We ran r2SCAN+rVV10 on COSeTh2 (#156) and found that its unit-cell volume (5 atoms) is 102.7 Å³.
We ran DFT (r2SCAN) on Ga3Ge4Pt3 (#229) and found that its unit cell volume (40 atoms) is 685.2 Å³ and its volume per atom is 17.13 Å³.
When CdBeV4O8 (F-43m) is calculated with SevenNet-l3i5 (machine-learned potential), the volume of the unit cell (56 atoms) is 629.6 Å³ and the volume per atom is 11.24 Å³.
When ordered Hf0.5Ti0.5Au (#99) is calculated with DFT-LDA, the unit cell volume is 68.77 Å³ and the number of atoms in the cell is 4.
We ran PET-MAD-S 1.6 (machine-learned potential) on AsIn2Sb (#8) and found that its volume of the unit cell is 756.3 Å³, its number of formula units Z is 6 and its volume per atom is 31.51 Å³.
We ran DFT (PBE) on CrFeGaO6 (#24) and found that its unit cell volume (36 atoms) is 1083 Å³.
When O6Pt2Sn (#12) is calculated with rev-vdW-DF2, the unit cell volume is 224.1 Å³ and the number of atoms in the cell is 18.
When GeMgO2 (#36) is calculated with vdW-DF-cx, the conventional cell volume is 194.4 Å³ and the number of atoms in the cell is 16.
When EuAgAs (P63/mmc) is calculated with DFT (PBEsol), the conventional cell volume (Z = 2) is 133.5 Å³ and the volume per atom is 22.26 Å³.
When La2PdRh (#38) is calculated with hybrid DFT (HSE06), the unit cell volume is 196.6 Å³, the number of atoms in the cell is 8 and the volume per atom is 24.57 Å³.
When CN5Zr6 (#162) is calculated with hybrid DFT (HSE06), the volume of the unit cell is 144.6 Å³ and the number of formula units Z is 1.
When chalcopyrite CuInTe2 is calculated with r2SCAN+SOC, the cell volume is 485.5 Å³ and the number of formula units Z is 4.
When Cd3ZnSe4 (I-42m) is calculated with MS-B86bl, the volume of the unit cell is 444.3 Å³ and the number of formula units Z is 2.
We ran HSEsol on As3SbTe6 (#8) and found that its unit cell volume is 585.6 Å³ and its number of formula units Z is 2.
When Na2O12Se4Zn3 (#15) is calculated with r2SCAN+rVV10, the cell volume is 1150 Å³ and the number of formula units Z is 4.
We ran DFT (PBEsol) on Cu5Ti (#65) and found that its cell volume is 146.1 Å³ and its number of atoms in the cell is 12.